First-principles data

formula  symmetry  case  functional  remark  result
Ag$_6$SiO$_4$(SeO$_4$)  I4$_1$/amd  aluminum atom occupying a silicon lattice site (AlSi), in equilibrium with the phases into which the crystal would decompose  r2SCAN with HSE06 band edges  -  charge-state 0 formation energy (E$_F$ at the VB maximum) 1.50 eV; charge-state -1 formation energy (E$_F$ at the VB maximum) 1.70 eV
SiAsS3  C2/m  -  r2SCAN+rVV10 shifted to the HSE06 gap  -  zero-frequency electronic refractive index 2.89; high-frequency relative permittivity 8.33; optical constant n at 589 nm 3.22; long-wavelength birefringence 0.527; Δn(589 nm) 0.692; E$_{onset}$ (direct absorption, α = 1/μm) 2.62 eV
C$_{20}$H$_{28}$N$_4$NiO$_{14}$  P$\bar{1}$  (1$\bar{1}$0) slab, H-terminated, with H$_2$N (out of CH$_4$ON), 2 C (out of C$_4$H), C$_2$H (out of C$_4$H), CH$_2$O (out of CH$_4$ON), HO and N beneath, from the bulk band edges  r2SCAN+rVV10  -  E$_{vac}$ − E$_{VBM}$ 4.78 eV
Y$_3$Ni$_2$Ga$_4$  C2/m  -  DFT-r2SCAN  -  V$_{zz}$(Ni) 6.74 ×10²¹ V/m²; asymmetry parameter of the electric field gradient at Ni 0.16; absolute value of eQV_zz/h at the nickel nucleus 26.4 MHz; position of the highest-frequency peak in the nickel NQR spectrum 13.3 MHz
RuIn$_3$  P4$_2$/mnm  mobile holes (h⁺)  HSE06 + spin-orbit coupling  -  thermopower at 300 K for a doping level of 1e+18 cm⁻³ 484 μV K⁻¹; thermopower at 300 K for a doping level of 1e+19 cm⁻³ 290 μV K⁻¹; thermopower at 300 K for a doping level of 1e+20 cm⁻³ 119 μV K⁻¹; thermopower at 300 K for a doping level of 1e+21 cm⁻³ 50 μV K⁻¹
Ba(NH$_3$)(BH$_4$)$_2$  Pnma  -  DFT-r2SCAN  -  average net Bader charge per Ba atom 1.63 e; average net Bader charge per B atom 1.77 e; average net Bader charge per N atom -1.17 e; average net Bader charge per H atom -0.36 e
Sc5CoAg4  P4/mmm  (110) surface, 9.2 Å film  BEEF-vdW  -  net magnetization 0.01 μ_B/atom
GaAl$_2$Si$_2$As$_3$  R3m  -  HSE06 with spin-orbit coupling where it matters, at 300 K  -  HSE06 electron DOS mass 1.49 m₀
Ba3MnSb2O9  P-3m1  -  r2SCAN+U  without LO-TO splitting  top zone-centre optical mode 687 cm⁻¹
tetragonal Co$_2$B(110) on rock-salt LuN(100)  -  -  r2SCAN+rVV10  -  shortest distance across the interface 2.00 Å; interface dipole 1.80 eV
NaZnAs  P4/nmm  mobile holes (h⁺)  r2SCAN + spin-orbit coupling  The undoped crystal's own electrons and holes change the coefficient by 10 μV/K or more up to 10¹⁸ per cm³ at 900 K, and the second set's often at heavier doping and lower temperature too. Those values hang on the gap, and on giving electrons and holes the same relaxation time. r2SCAN usually makes a gap too narrow  thermopower at 300 K for a doping level of 1e+18 cm⁻³ 470 μV K⁻¹; thermopower at 300 K for a doping level of 1e+19 cm⁻³ 291 μV K⁻¹; thermopower at 300 K for a doping level of 1e+20 cm⁻³ 160 μV K⁻¹; thermopower at 300 K for a doping level of 1e+21 cm⁻³ 58 μV K⁻¹
Zr$_2$NbIr  Ama2  -  DFT-PBEsol  -  lowest Γ-point phonon frequency excluding acoustic modes (imaginary reported as negative) 104.3 cm⁻¹; EPC constant λ 0.703; electron MFP at 300 K 2.200 nm